DFT results

formula	space group	method	net moment [μB per atom]
GaSb2O6	P42/mnm	r2SCAN meta-GGA	0.00
Ag<sub>4</sub>InLa	No. 216	GGA-PBE	0.00
CsF<sub>3</sub>H<sub>3</sub>I	No. 146	GGA-PBE	0.00
Li4Fe6O11	C2	r2SCAN meta-GGA	0.00
Ni<sub>2</sub>Sc<sub>3</sub>Si<sub>3</sub>	No. 63	GGA-PBE	0.00
Sc2ZrSb2Te	P63/mmc	r2SCAN meta-GGA	0.00
CdSiF6	Fm-3m	r2SCAN meta-GGA	0.00
BeSe<sub>2</sub>Zn	No. 26	r2SCANh	0.00
BaF<sub>6</sub>Pb<sub>2</sub>	No. 71	HSE06 hybrid DFT	0.00
AlLi<sub>3</sub>Se<sub>3</sub>	No. 1	r2SCAN+rVV10	0.00
Br<sub>2</sub>Li<sub>5</sub>N	No. 71	r2SCAN meta-GGA	0.00
Al<sub>2</sub>B<sub>2</sub>Na<sub>2</sub>O<sub>7</sub>	No. 149	r2SCAN+rVV10	0.00
HfTaSi	P-62m	r2SCAN meta-GGA	0.00
CoO<sub>3</sub>Tc	No. 148	r2SCAN meta-GGA	0.00
As<sub>3</sub>Cd<sub>3</sub>CsK<sub>2</sub>	No. 193	r2SCAN+rVV10	0.00
C<sub>2</sub>TaTi	No. 166	r2SCAN meta-GGA	0.00